{"formula": "Ga2Cu3Y", "sg": "Cmmm", "xc": "r2SCAN", "electrons per atom (filled shells, Y 4d)": 2.2, "band centre from the Fermi level (filled shells, Y 4d) [eV]": -2.42, "electrons per atom (filled shells, Cu 3d)": 9.7, "band centre from the Fermi level (filled shells, Cu 3d) [eV]": -3.38, "electrons per atom (filled shells, Ga 4s)": 1.1, "band centre from the Fermi level (filled shells, Ga 4s) [eV]": -7.18}
{"formula": "Sn2PtY3", "sg": "Pnma", "xc": "r2SCAN", "electrons per atom (filled shells, Y 4d)": 2.0, "band centre from the Fermi level (filled shells, Y 4d) [eV]": -2.14, "electrons per atom (filled shells, Pt 5d)": 9.0, "band centre from the Fermi level (filled shells, Pt 5d) [eV]": -3.75, "electrons per atom (filled shells, Sn 5s)": 1.4, "band centre from the Fermi level (filled shells, Sn 5s) [eV]": -7.67}
{"formula": "In3AsSe2S", "sg": "Pmn21", "xc": "r²SCAN+rVV10", "electrons per atom (filled shells, In 5s)": 1.0, "band centre from the valence band top (filled shells, In 5s) [eV]": -6.35, "electrons per atom (filled shells, In 5p)": 1.6, "electrons per atom (filled shells, As 4s)": 1.5, "band centre from the valence band top (filled shells, As 4s) [eV]": -10.91, "electrons per atom (filled shells, As 4p)": 3.8}
{"formula": "Pb2Cu7As6O24", "sg": "P-1", "xc": "r²SCAN+U", "electrons per atom (filled shells, Pb 6s)": 1.9, "band centre from the valence band top (filled shells, Pb 6s) [eV]": -4.84, "electrons per atom (filled shells, Pb 6p)": 0.8, "band centre from the valence band top (filled shells, Pb 6p) [eV]": -3.43, "electrons per atom (filled shells, Cu 3d)": 9.2, "band centre from the valence band top (filled shells, Cu 3d) [eV]": -3.42}
{"formula": "BaIr2In3", "sg": "Cmcm", "xc": "r2SCAN", "electrons per atom (filled shells, In 5p)": 2.3, "band centre from the Fermi level (filled shells, In 5p) [eV]": -3.22}
{"formula": "In3MgCa3", "sg": "C2/m", "xc": "r2SCAN", "electrons per atom (filled shells, In 5s)": 1.5, "band centre from the Fermi level (filled shells, In 5s) [eV]": -5.35, "electrons per atom (filled shells, In 5p)": 3.1, "band centre from the Fermi level (filled shells, In 5p) [eV]": -1.50}
{"formula": "C8H20F6N4O6PRh2", "sg": "P-1", "xc": "r²SCAN+rVV10", "electrons per atom (filled shells, F 2p)": 5.4, "band centre from the valence band top (filled shells, F 2p) [eV]": -5.91}
{"formula": "Sn3Ag2Se4", "sg": "C2/m", "xc": "r²SCAN+rVV10", "electrons per atom (filled shells, Ag 4d)": 9.8, "band centre from the valence band top (filled shells, Ag 4d) [eV]": -4.21, "electrons per atom (filled shells, Sn 5s)": 1.9, "band centre from the valence band top (filled shells, Sn 5s) [eV]": -6.01, "electrons per atom (filled shells, Sn 5p)": 1.7, "electrons per atom (filled shells, Se 4p)": 4.6}